First-principles data

* Zr2Te (P-3m1): HSE06 lowest optical phonon at the zone centre (negative if imaginary) 137.5 cm⁻¹
* NS2O (P-1), at 6 GPa: PET-OMAD-S+D3(BJ) (machine-learned potential) lowest optical phonon at the zone centre (negative if imaginary) 52.89 cm⁻¹
* NbNi4Co (F-43m): PBEsol lowest optical phonon at the zone centre (negative if imaginary) 86.57 cm⁻¹
* LiNCO (R-3): PBEsol lowest optical phonon at the zone centre (negative if imaginary) 87.81 cm⁻¹, mean electronic relative permittivity 2.487, long-wavelength refractive index (mean over directions) 1.577, birefringence (extraordinary less ordinary index) 0.335
* TiRh7 (Fm-3m), +3% biaxial strain in the (001) plane, other dimensions held: PBEsol lowest optical phonon at the zone centre (negative if imaginary) 104.4 cm⁻¹
* CuHg2InSe4 (I-42m): N12 lowest optical phonon at the zone centre (negative if imaginary) 32.69 cm⁻¹
* ZnMoO4 (P2/c), under uniaxial strain of +1.5% in the [001] direction: LC-ωPBE lowest optical phonon at the zone centre (negative if imaginary) 83.46 cm⁻¹
* ordered Rb1.25Na0.75S (Pm): r2SCAN lowest optical phonon at the zone centre (negative if imaginary) 48.01 cm⁻¹, mean electronic relative permittivity 3.330, long-wavelength refractive index (mean over directions) 1.825
* Hg2AsI2 (P-1), under an applied pressure of 8 GPa: rVV10 lowest optical phonon at the zone centre (negative if imaginary) 26.28 cm⁻¹
* ordered Mg1.5Hg0.5MnS3 (P3m1): r2SCAN (remark: not the ground state) lowest optical phonon at the zone centre (negative if imaginary) 25.03 cm⁻¹
* HfSn3S3Se5 (P3m1), +1% uniaxial strain along [11-20]: r2SCAN+D3(BJ) lowest optical phonon at the zone centre (negative if imaginary) 14.37 cm⁻¹
* CsLiSnBr4Cl2 (C2), under biaxial strain of -3% in the (001) plane: r2SCAN lowest optical phonon at the zone centre (negative if imaginary) 28.43 cm⁻¹
* Ba2Zn2AsSbF2 (P4mm), -1.5% [100] uniaxial strain, lateral dimensions fixed: GAM (remark: doubtful: the k-mesh, or the interpolation on it, may be too coarse) lowest optical phonon at the zone centre (negative if imaginary) -33.34 cm⁻¹
* ordered AlP0.5As0.5 (P3m1), under biaxial strain of +1.2% in the (0001) plane: r2SCAN lowest optical phonon at the zone centre (negative if imaginary) 95.18 cm⁻¹, mean lattice thermal conductivity at 300 K 57.52 W/(m K), lattice thermal conductivity across the c axis at 300 K 64.14 W/(m K), lattice thermal conductivity along the c axis at 300 K 44.27 W/(m K), mean lattice thermal conductivity at 300 K with a single isotope of each element 57.52 W/(m K)
* SrCaGe (F-43m): PBEsol0 lowest optical phonon at the zone centre (negative if imaginary) 141.5 cm⁻¹
* TaW5 (Cmmm), under an applied pressure of 1.5 GPa: r2SCAN lowest optical phonon at the zone centre (negative if imaginary) 151.1 cm⁻¹